- tetragonal O₆SeY₂ (space group I4₁/acd): r²SCAN energy above the convex hull 0.0 meV atom⁻¹, cohesive energy Ec 5.65 eV per atom, crystallographic density Dx 5.16 g/cm^3
- MnPtSb (space group F-43m), (110) surface, slab: large: RPBE adsorption energy of atomic oxygen at the GGA-RPBE level 0.34 eV
- orthorhombic Al₄CoFeY₂ (space group Amm2): r²SCAN rigidity modulus 49.2 GPa, E 125 GPa, Poisson ratio 0.27, crystallographic density Dx 4.60 g/cm^3, modulus of hydrostatic compression 87.5 GPa, universal anisotropy index A^U 0.69
- Pt2CuGe (space group P4/mmm): r²SCAN 5d-projected local density of states at the Fermi level per eV per platinum atom 0.25, 3d-projected local density of states at the Fermi level per eV per copper atom 0.18, 4s-projected local density of states at the Fermi level per eV per germanium atom 0.056, 4p-projected local density of states at the Fermi level per eV per germanium atom 0.38
- cubic Ag₄O₄STe (space group P2₁3): r²SCAN 4d orbital population per Ag atom (occupied states) 9.9, normalized first moment of the occupied Ag 4d projected density of states about the VBM -2.85 eV, 5s orbital population per Te atom (occupied states) 1.8, normalized first moment of the occupied Te 5s projected density of states about the VBM -10.88 eV, 5p orbital population per Te atom (occupied states) 4.6, normalized first moment of the occupied Te 5p projected density of states about the VBM -2.17 eV
- hexagonal Sb₃ZnZr₅ (space group P6₃/mcm): PBEsol + spin-orbit coupling unscreened plasma energy ħω_pl 2.5 eV, root-mean-square Fermi velocity 0.31 ×10⁶ m/s, spin-summed Fermi-level DOS 0.47 per eV per atom, electron-phonon interaction constant λel-ph 0.27, transport EPC parameter 0.28, phonon energy at which the cumulative transport electron-phonon coupling reaches half its total 18 meV
- tetragonal Al₄CN₂O (space group I4̄2m), electrons: r2SCAN + spin-orbit coupling Seebeck coefficient (1e+18 cm⁻³ doping, 300 K) -379 μV K⁻¹, Seebeck coefficient (1e+19 cm⁻³ doping, 300 K) -190 μV K⁻¹, Seebeck coefficient (1e+20 cm⁻³ doping, 300 K) -57 μV K⁻¹
- Cd5STe4 (space group Cm), Se substituting for Te (site 4 of 4), 1 in 12: HSE calculated widest band gap in the vicinity of the Fermi level 1.397 eV, calculated occupied-unoccupied gap 1.397 eV
- cubic O₇Tb₂Ti₂ (space group Fd3̄m): r²SCAN √⟨u²⟩ per Cartesian component for Tb at 0 K 0.039 Å, √⟨u²⟩ per Cartesian component for Ti at 0 K 0.047 Å, √⟨u²⟩ per Cartesian component for O at 0 K 0.055 Å
- rhombohedral AlBiO₃: r2SCAN0+SOC (remark: doubtful) calculated widest band gap in the vicinity of the Fermi level 4.910 eV, calculated occupied-unoccupied gap 4.910 eV
- cubic Nb₆NiRh (space group Pm3̄): r²SCAN rigidity modulus 86.7 GPa, E 228 GPa, Poisson ratio 0.31, crystallographic density Dx 8.95 g/cm^3, modulus of hydrostatic compression 203 GPa, universal anisotropy index A^U 0.58
- triclinic CuO₄W: r2SCAN+U (remark: in its own antiferromagnetic order) magnetic moment 0.00 μ_B/atom
- MgCd2Hf3N6 (space group P31m): HSE V/N 13.2 Å3/atom
- rhombohedral Cd₈S₆SeTe (space group R3m): HSE calculated band gap Eg 0.53 eV
- Si (110) on BiAlO₃ (112̄0): r2SCAN+rVV10 shortest interatomic distance across the interface 1.67 Å, dipole-induced potential shift at the interface 0.446 eV
- rock-salt OSr: r²SCAN mh* (Fröhlich model) 1.6 m₀, Fröhlich effective mass for electrons 0.55 m₀
- cubic BeLi₂Si (space group F4̄3m): mTASK me* 0.43 m₀
- rhombohedral N₆Sc₈Zr (space group R3̄): r²SCAN plasma energy 3.15 eV, √⟨v_F²⟩ 4.07 ×10⁵ m/s, resistivity–mean free path product (ρλ) 21.1 ×10⁻¹⁶ Ω m², ωp,min 1.46 eV, maximum Drude plasma frequency 3.72 eV, ρ × λ (best axis) 15.5 ×10⁻¹⁶ Ω m²
- CaSc2Pd9 (space group R-3m): r²SCAN absorption cross section per particle volume (C_abs/V) for a small sphere immersed in water, 400 to 700 nm 16 μm²/μm³, absorption cross section per particle volume (C_abs/V) for a small sphere immersed in water, 700 to 1350 nm 4.4 μm²/μm³
- tetragonal Mg₄S₅Y (space group I4/mmm): r²SCAN 4d-projected local density of states at the Fermi level per eV per yttrium atom 0.91, 3p-projected local density of states at the Fermi level per eV per sulfur atom 0.021
- orthorhombic PtSeSn (space group Pca2₁), V(Se) defect: r2SCAN with HSE06 band edges (remark: further charges may be stable) E_ZPL (hole capture, initial charge 0) 0.37 eV, relaxation energy E_rel (hole capture, initial charge 0) 0.19 eV, average vibrational quantum for hole capture by a center of charge 0 10 meV, lower-bound Huang-Rhys factor for capture of a hole by the defect with charge 0 18.6, classical NMP hole-capture barrier (initial charge state 0) 0.04 eV
- NdAg2In (space group Fm-3m): r²SCAN plasma energy 4.49 eV, √⟨v_F²⟩ 7.16 ×10⁵ m/s, resistivity–mean free path product (ρλ) 18.1 ×10⁻¹⁶ Ω m²
- amorphous silicon boron oxide (Si₀.₆₆B₀.₃₄O₁.₈₃): r2SCAN+rVV10 (remark: a learned potential made the glass) isochoric specific heat capacity from harmonic phonons at 500 K 1.03 kJ/(kg K), isochoric specific heat capacity from harmonic phonons at 600 K 1.11 kJ/(kg K)
- CoAuF6 (space group P-1): r2SCAN+U+rVV10 and HSE06 high-frequency dielectric constant ε∞ 2.92, lattice contribution to the permittivity ε_latt 3.28, index of refraction 1.71, birefringence δ 0.220, normal-incidence reflectance below the band gap 0.068, electronic polarizability volume 9.70 Å³ per formula unit